Calculated properties

| Compound | Space group | System | Functional | Work function [eV] |
|---|---|---|---|---|
| ZrAuGa | #187 | (101̄0) slab, outermost layer Au, subsurface Zr | r2SCAN meta-GGA | 5.04 |
| NaSr₂OsO₆ | #14 | (010) slab, outermost layer O, subsurface O | r2SCAN meta-GGA | 4.41 |